Computed values

Crystal & Symmetry & System & Theory & Remark & Result & observed \\
\hline
Ti2AlSn3 & Amm2 & - & r2SCAN meta-GGA & - & interband ε$_{2}$ at 3 eV 21; interband ε$_{2}$ at 5 eV 15 & - \\
Ca$_{2}$SrO$_{3}$ & P$\bar{3}$m1 & substitutional Li on the Ca site & r2SCAN with HSE06 band edges & further charges may be stable & no. of unpaired electrons for defect charge 0 1; no. of unpaired electrons for defect charge -1 0.00 & - \\
Mn6TmGe6 & No. 191 & - & r2SCAN meta-GGA & - & bare plasma frequency ω$_{pl}$ 2.06 eV; √⟨v_F²⟩ 3.25 ×10⁵ m/s; λ × ρ$_{0}$ 39.4 ×10⁻¹⁶ Ω m²; ω$_{p}$,min 1.25 eV; ħω_p (max) 2.36 eV; product of resistivity and electron mean free path along the most favourable axis 30.5 ×10⁻¹⁶ Ω m² & - \\
Bi$_{3}$Ba$_{2}$(101) slab & Immm & top layer Bi, then Ba and, on the other side, top layer Ba, then 2 Bi & r2SCAN+rVV10 & - & average surface energy of the two slab faces 0.54 J m⁻²; average isotropic surface stress (positive = tensile) 0.4 N/m & - \\
fangite (Tl$_{3}$AsS$_{4}$) & - & at T = 300 K & r2SCAN+rVV10 & - & lattice contribution to the thermal conductivity 0.31 W/(m K); κ$_{L}$ (isotopically pure) 0.31 W/(m K); phonon thermal conductivity for a grain size of 100 nm 0.28 W/(m K); phonon thermal diffusivity 0.22 mm²/s; C$_{V}$ per unit volume 1.43 MJ/(m³ K); anharmonic phonon linewidth as a percentage of phonon frequency (weighted by heat capacity) 6.9 & - \\
NiZrHfP & P2$_{1}$/m & - & r2SCAN meta-GGA & - & real relative permittivity (n² − k²) at 633 nm 3.1; imaginary permittivity ε″ at 633 nm 15 & - \\
Ga$_{3}$InBa$_{2}$Ge$_{4}$ & P$\bar{4}$m2 & - & r2SCAN meta-GGA & - & CIE 1976 lightness 79; CIELAB red-green coordinate a* -1; color parameter b* -4; C*$_{ab}$ 4 & - \\
HgCd$_{3}$Se$_{3}$S & Amm2 & - & r2SCAN meta-GGA & - & calculated density 5.937 g/cm³; mean distance to the closest neighbouring atom 2.608 Å; unit cell dimension a 4.310 Å; cell parameter along the b axis 8.610 Å; lattice parameter c 12.16 Å; average nearest-neighbor distance around S (CN = 4) 2.584 Å & - \\
MnNa$_{2}$Te$_{2}$ & Ibam & - & r2SCAN+rVV10 & - & theoretical direct band gap 2.42 eV; theoretical band gap including spin-orbit coupling 2.09 eV & - \\
PuCa$_{2}$BaCl$_{8}$ & P2/m & - & HSE06 hybrid DFT & - & theoretical direct band gap 1.63 eV & - \\
U$_{2}$YBa$_{3}$O$_{9}$ & Cm & - & r2SCAN+U & - & E_above_hull 29 meV/atom; calculated density 7.30 g/cm³ & - \\
CoNi$_{4}$MgO$_{8}$ & P$\bar{1}$ & - & r2SCAN+U & - & stiffness matrix element C$_{11}$ 348 GPa; stiffness matrix element C$_{12}$ 93.7 GPa; stiffness matrix element C$_{13}$ 89.2 GPa; stiffness matrix element C$_{22}$ 280 GPa; stiffness matrix element C$_{23}$ 88.2 GPa; stiffness matrix element C$_{33}$ 248 GPa & - \\
F-43m ZnSe(110) on F-43m AlAs(110) & - & - & r2SCAN+rVV10 & - & valence band offset ΔE$_{v}$ (positive if lower in AlAs) -0.46 eV & the interface of ZnSe with AlAs: valence band offset = 0.4 eV (AlAs's edge is the higher) \\
NaCl-type praseodymium nitride & - & - & HSE06 hybrid DFT & - & electrical conductivity per relaxation time σ/τ of the undoped material at 300 K 0.00012 ×10¹⁸ per Ω m s; electrical conductivity per relaxation time σ/τ of the undoped material at 600 K 0.069 ×10¹⁸ per Ω m s; electrical conductivity per relaxation time σ/τ of the undoped material at 900 K 0.78 ×10¹⁸ per Ω m s & - \\
BiAs$_{2}$S$_{4}$ & P1 & hole carriers & r2SCAN + spin-orbit coupling & The undoped crystal's own electrons and holes change the coefficient by 10 μV/K or more up to 10¹⁸ per cm³ at 900 K, and the second set's often at heavier doping and lower temperature too. Those values hang on the gap, and on giving electrons and holes the same relaxation time. r2SCAN usually makes a gap too narrow. HSE06 gives these bands a gap of 1.36 eV & peak τ-scaled power factor σS²/τ at 300 K 8.1 ×10¹⁰ W/(m K² s); peak τ-scaled power factor σS²/τ at 600 K 14 ×10¹⁰ W/(m K² s); peak τ-scaled power factor σS²/τ at 900 K 15 ×10¹⁰ W/(m K² s) & - \\
C36H16N4O2 & P-1 & - & r2SCAN+rVV10 & - & stiffness matrix element C$_{24}$ 4.5 GPa; stiffness matrix element C$_{25}$ 0.9 GPa; stiffness matrix element C$_{26}$ 2.1 GPa; stiffness matrix element C$_{34}$ 0.8 GPa; stiffness matrix element C$_{35}$ -3.8 GPa; stiffness matrix element C$_{36}$ 3.3 GPa & - \\
P63/mcm Zr5Al3C(10-10) on Pmc21 AlInN2(100) [wurtzite (11-20)] & - & - & r2SCAN+rVV10 & this method failed a lab check: work of separation & work of separation W$_{sep}$ 2.92 J m⁻² & - \\
Rb3SrCd2F9 & P-3m1 & - & r2SCAN meta-GGA & - & E_above_hull 30 meV/atom; cohesive energy E$_{c}$ 3.95 eV/atom; calculated density 4.44 g/cm³ & - \\
Sn4S3Te & Amm2 & - & r2SCAN meta-GGA & - & distance from sulfur to the furthest atom in its first coordination sphere 3.335 Å & - \\
PtIrMg$_{2}$ & P4/mmm & - & r2SCAN meta-GGA & - & CIE 1976 lightness 85; CIELAB red-green coordinate a* -1; color parameter b* 5; C*$_{ab}$ 5 & - \\
Mg$_{2}$K$_{2}$TeO$_{6}$ & C2/m & - & r2SCAN meta-GGA & - & Mg NQCC (absolute value) 5.54 MHz; highest Mg NQR frequency 1.64 MHz; EFG tensor eigenvalue V$_{zz}$ for Te 3.25 ×10²¹ V/m²; EFG asymmetry (Te) 0.16 & - \\
ScTaAl4 & F-43m & - & DFT (PBEsol) & without LO-TO splitting & highest phonon wavenumber at q = 0 (without LO–TO splitting) 531 1/cm & - \\
Ca2HfO4 & Pbca & wavelength: 193, thickness: 2000, diameter: 50, bias: 3, gap: HSE06, bands: semilocal, electron mobility: 50 & AMSET (on r2SCAN's bands) & with an input set by hand & photodiode hole mobility μ$_{h}$ 2.5 cm²/Vs & - \\
cinnabar (mercury sulfide) & - & at 1.5 gigapascals & PBEsol+D3(BJ) & - & theoretical band gap 1.27 eV & HgS (α (cinnabar, hexagonal), P3121) at ambient pressure: band gap = 2.0 eV \\
FeAcO$_{3}$ & Pm$\bar{3}$m & - & r2SCAN+U & - & enthalpy of formation -2.84 eV/atom & - \\
melt-quenched amorphous La–O (40 at.% La and 60 at.% O) & - & substitutional Ce on the La site, site-averaged, E$_{F}$ at VBM, μ from fcc Ce and dhcp La & r2SCAN meta-GGA & the same calculation in HSE06 failed its lab check; a learned potential made the glass & formation energy in charge state +1 -2.32 eV; formation energy in charge state 0 0.02 eV & - \\
AgGaTeSe & I212121 & electrons & HSE06 + spin-orbit coupling & - & maximum PF/τ at 900 K with a Seebeck coefficient of at least 100 μV/K in magnitude 6.4 ×10¹⁰ W/(m K² s) & - \\
cesium europium bromide & Pnma & - & r2SCAN+rVV10 & - & electron m* (∥ a) 0.35 m0; electron effective mass along b 0.37 m0; m$_{e}$*[001] 0.39 m0 & - \\
RhSb2 & P21/c & - & r2SCAN + spin-orbit coupling & The undoped crystal's own electrons and holes change the coefficient by 10 μV/K or more up to 10¹⁹ per cm³ at 300 K, up to 10²⁰ at 600 K and up to 10²⁰ at 900 K, and the second set's often at heavier doping and lower temperature too. Those values, of which some even have their sign reversed, hang on the gap, and on giving electrons and holes the same relaxation time. HSE06 gives these bands a gap of 0.14 eV & thermopower S (undoped, T = 300 K) 2 μV K⁻¹; thermopower S (undoped, T = 600 K) -6 μV K⁻¹; thermopower S (undoped, T = 900 K) -5 μV K⁻¹ & - \\
CrCe$_{6}$Si$_{2}$S$_{14}$ & P1 & - & r2SCAN meta-GGA & - & theoretical band gap 0.42 eV & - \\
Hf2TiNi2Pd2As4 & Pm & - & r2SCAN meta-GGA & - & stiffness matrix element C$_{46}$ 0.1 GPa & - \\
Ta$_{2}$Fe$_{2}$O$_{7}$ & C2/m & - & r2SCAN+U shifted to the HSE06 gap & - & index of refraction along a at a wavelength of 589 nm 1.99; refractive index at 589 nm normal to the ab plane 2.03; refractive index along the b axis at 589 nm 2.04 & - \\